Calculated properties

According to r2SCAN meta-GGA, monoclinic NaMnTiS$_4$ in P2/m has a saturation magnetization of 0.32 T and a P(E$_F$) of 98 %.

At the r²SCAN+rVV10 level, triclinic C$_{26}$H$_{20}$FeN$_{10}$O$_4$S$_2$ in P-1 shows a saturation magnetization of 0.069 T.

At the r²SCAN+rVV10 level, Tl2YNpCl8 in P2/m shows a saturation magnetization of 0.12 T.

According to r²SCAN+rVV10, hexagonal Ca$_6$SiBi$_2$ in P-62m has a saturation magnetization of 0.084 T and a P(E$_F$) of 100 %.

At the r²SCAN+U level, Ag7V18O48 in P1 shows a saturation magnetization of 0.013 T.

According to r2SCAN meta-GGA, Rb6AmO6 in R-3 has a saturation magnetization of 0.13 T.

According to r2SCAN meta-GGA, rhombohedral Li$_7$NpS$_6$ in R3 has a saturation magnetization of 0.090 T.

According to r2SCAN meta-GGA, Gd6RuSi2S14 in P3 has a saturation magnetization of 0.34 T.

At the r2SCAN meta-GGA level, orthorhombic NbFeIr in Imma shows a saturation magnetization of 0.60 T and a P(E$_F$) of -5 %.

At the r²SCAN+rVV10 level, monoclinic Rb$_3$PaPu$_2$S$_6$ in C2/m shows a saturation magnetization of 0.41 T and a P(E$_F$) of 100 %.

According to r2SCAN meta-GGA, Na3YbF7 in Cm has a saturation magnetization of 0.15 T and a P(E$_F$) of -99 %.

According to r²SCAN+U, CoSc2IrO8 in Cmmm has a saturation magnetization of 0.17 T and a P(E$_F$) of -89 %.

At the r2SCAN meta-GGA level, cubic Sr$_2$Ir$_2$O$_7$ in Fd-3m shows a saturation magnetization of 0.083 T and a P(E$_F$) of -57 %.

At the r²SCAN+rVV10 level, tetragonal Sc$_5$Te$_4$ in I4/m shows a saturation magnetization of 0.21 T and a P(E$_F$) of 29 %.

According to r²SCAN+U+rVV10, CuNpCl5 (copper neptunium chloride) in C2/c has a saturation magnetization of 0.18 T.

At the r2SCAN meta-GGA level, orthorhombic FeNi$_5$Ir$_2$ in Pbam shows a saturation magnetization of 1.02 T and a P(E$_F$) of -38 %.